Computed values

Ti2ON2 (P1, triclinic) by r2SCAN shifted to the HSE06 gap -> refractive index n (λ → ∞) 3.00, ε∞ 9.01, n at 589 nm 3.33, birefringence Δn at long wavelengths 0.065, birefringence at 589 nm 0.102, lowest photon energy with direct absorption coefficient α_dir ≥ 1 μm⁻¹ 2.49 eV
Cs2CuMnBr6 (P4/nmm, tetragonal) by r2SCAN+U+rVV10 shifted to the HSE06 gap -> refractive index n (λ → ∞) 2.41, ε∞ 5.81, n at 589 nm 1.38, birefringence Δn at long wavelengths 0.472, birefringence at 589 nm 0.340, lowest photon energy with direct absorption coefficient α_dir ≥ 1 μm⁻¹ 1.33 eV
Sr2MnNpO6 (P21/c, monoclinic) by r2SCAN+U shifted to the HSE06 gap -> refractive index n (λ → ∞) 2.30, ε∞ 5.27, n at 589 nm 2.58, birefringence Δn at long wavelengths 0.010, birefringence at 589 nm 0.024, lowest photon energy with direct absorption coefficient α_dir ≥ 1 μm⁻¹ 2.40 eV
Sr3Fe2O5 (Immm, orthorhombic) by r2SCAN+U shifted to the HSE06 gap -> refractive index n (λ → ∞) 2.07, ε∞ 4.30, n at 589 nm 2.19, birefringence Δn at long wavelengths 0.152, birefringence at 589 nm 0.283, lowest photon energy with direct absorption coefficient α_dir ≥ 1 μm⁻¹ 2.68 eV
AgFeF5 (C2/c) by r2SCAN+U shifted to the HSE06 gap -> refractive index n (λ → ∞) 1.71, ε∞ 2.91, n at 589 nm 1.77, birefringence Δn at long wavelengths 0.318, birefringence at 589 nm 0.405, Abbe number (νd) 13
Ca2AgF6 (P-1) by r2SCAN shifted to the HSE06 gap -> refractive index n (λ → ∞) 1.59, ε∞ 2.52, n at 589 nm 1.62, birefringence Δn at long wavelengths 0.172, birefringence at 589 nm 0.210, Abbe number (νd) 19
Ag2CdSnBr6 (R3) by r2SCAN+rVV10 shifted to the HSE06 gap -> refractive index n (λ → ∞) 2.21, ε∞ 4.88, n at 589 nm 2.33, birefringence Δn at long wavelengths 0.006, birefringence at 589 nm 0.010, Abbe number (νd) 12
MnN (P-1) by r2SCAN shifted to the HSE06 gap -> refractive index n (λ → ∞) 3.41, ε∞ 11.7, n at 589 nm 4.70, birefringence Δn at long wavelengths 0.452, birefringence at 589 nm 0.875, lowest photon energy with direct absorption coefficient α_dir ≥ 1 μm⁻¹ 1.89 eV
CuGaSnSe4 (I-4) by r2SCAN+rVV10 shifted to the HSE06 gap -> refractive index n (λ → ∞) 2.92, ε∞ 8.51, n at 589 nm 3.44, birefringence Δn at long wavelengths 0.036, birefringence at 589 nm 0.017, lowest photon energy with direct absorption coefficient α_dir ≥ 1 μm⁻¹ 1.43 eV
Na2TlCl5 (Cmcm) by r2SCAN+rVV10 shifted to the HSE06 gap -> refractive index n (λ → ∞) 1.77, ε∞ 3.15, n at 589 nm 1.86, birefringence Δn at long wavelengths 0.131, birefringence at 589 nm 0.193, lowest photon energy with direct absorption coefficient α_dir ≥ 1 μm⁻¹ 2.73 eV
CdZn3Te4 (P-43m) by r2SCAN shifted to the HSE06 gap+SOC -> refractive index n (λ → ∞) 2.72, ε∞ 7.41, n at 589 nm 3.04, lowest photon energy with direct absorption coefficient α_dir ≥ 1 μm⁻¹ 1.84 eV, computed E_onset − Eg 0.07 eV, lowest photon energy with direct absorption coefficient α_dir ≥ 10 μm⁻¹ 3.03 eV
KGdP2O7·2H2O (P21/c, monoclinic) by r2SCAN shifted to the HSE06 gap -> refractive index n (λ → ∞) 1.55, ε∞ 2.40, n at 589 nm 1.56, birefringence Δn at long wavelengths 0.016, birefringence at 589 nm 0.016, Abbe number (νd) 81